First-principles data

r2SCAN run on AcAuAsH (P3m1) finished: ΔE_f = -0.9 eV/atom
PBEsol run on TaVGa2 (Amm2), -0.8% isotropic strain within the (001) plane finished: volume = 15 Å3/atom
r2SCAN run on alpha-quartz GeO2, fluorine–fluorine defect pair (F_O–F_O) finished: relative energy of the most stable configuration found at 3.93 Å separation (q = +2, closest pair set to zero) = 0.16 eV
rSCAN run on YSc2AlN4 (Cmmm), +2.4% isotropic strain within the (010) plane finished: volume = 12 Å3/atom
r2SCAN+U run on BiCrGeO6 (P42nm) finished: ω_max = 764 cm^-1, DOS-weighted average phonon frequency ω_av = 393 cm^-1, Debye temp. (from avg. phonon frequency) = 753 K, largest gap in the phonon spectrum = 80 cm^-1, zero-point energy = 73.0 meV atom⁻¹, c_V(298 K) = 0.382 kJ/(kg K)
r2SCAN+rVV10 run on CaIr3B (Pm-3m) finished: average DOS within approximately ±0.2 eV of the Fermi level = 0.364 states/eV per atom
r2SCAN run on CaSi3Ge (Fmm2) (remark: doubtful: it relaxed to a cell whose proportions differ from the given one's by over 8%) finished: average DOS within approximately ±0.2 eV of the Fermi level = 0.316 states/eV per atom, Drude plasma energy ħω_p averaged over directions = 6.678 eV, direction-averaged resistivity scaling figure of merit (ρ_0λ) = 12.79 10⁻¹⁶ Ω m²
r2SCAN run on MgZn2BeO4 (I-42m), at 300 K finished: single-grain lattice thermal conductivity κ_l (a axis, 100 nm grain) = 16 W/mK, κ_L ∥ b (within one 100 nm grain) = 16 W/mK, grain-interior phonon thermal conductivity parallel to c at 100 nm grain size = 12 W/mK